DFT results

At the r²SCAN+rVV10 level, the (101) face of BaMnSbF [P4/nmm, No. 129] (outermost layer Sb, subsurface MnF, from the bulk band edges) shows a valence band maximum below the vacuum level of 4.42 eV.
According to r²SCAN+U, Cu2GaF6 [Pnnm] has a cell volume per atom of 12.6 Å^3/atom.
According to r²SCAN, lanthanum platinum phosphide (LaPtP) [P6̄m2, No. 187] has a Re ε_r at 633 nm wavelength of 5.2 and an imaginary part of the dielectric function at 633 nm of 13.
According to r²SCAN with HSE06 band edges, Sn_Bi in Bi₂S₆O₂₁ [P1̄, No. 2] (site 2i at 0.33 0.41 0.72) has a (+/−) thermodynamic transition level above the valence band edge of 2.53 eV and a (+/−) thermodynamic transition level below the conduction band edge of 3.42 eV.
According to HSE06, Au_Al in a-AlO (atomic ratio Al:O = 40:60) (remark: this method missed its lab check; a learned potential made the glass) has a site-to-site standard deviation of the vertical transition level (0 → -1) relative to the valence band maximum of 0.46 eV, a site-to-site standard deviation of the vertical transition level (-1 → 0) relative to the valence band maximum of 0.67 eV, a site-to-site standard deviation of the vertical transition level (-1 → -2) relative to the valence band maximum of 0.78 eV and a site-to-site standard deviation of the vertical transition level (-2 → -1) relative to the valence band maximum of 0.25 eV.
At the r²SCAN+rVV10 level, C8H13I2NO [P21] shows an average QTAIM atomic volume of C of 9.1 Å^3, an average QTAIM atomic volume of H of 6.2 Å^3, an average QTAIM atomic volume of O of 17.9 Å^3, an average QTAIM atomic volume of N of 10.4 Å^3 and an average QTAIM atomic volume of I of 50.0 Å^3.
According to r²SCAN+rVV10, C8H13CuN5O7 [P-1] has an electron mass parallel to the c-axis of 40 m_0.
At the r²SCAN+SOC level, Ca2ZnBi2 [Cmc21] (remark: The undoped crystal's own electrons and holes change the coefficient by 10 μV/K or more up to 10¹⁹ per cm³ at 300 K, up to 10²⁰ at 600 K and up to 10²⁰ at 900 K, and the second set's often at heavier doping and lower temperature too. Those values, of which some even have their sign reversed, hang on the overlap, and on giving electrons and holes the same relaxation time. r2SCAN can close a real gap. HSE06 gives these bands no gap) shows a ratio of c-axis electrical conductivity to relaxation time at 300 K without doping of 4.6 ×10¹⁸ per Ω m s, a ratio of c-axis electrical conductivity to relaxation time at 600 K without doping of 5.6 ×10¹⁸ per Ω m s and a ratio of c-axis electrical conductivity to relaxation time at 900 K without doping of 7.1 ×10¹⁸ per Ω m s.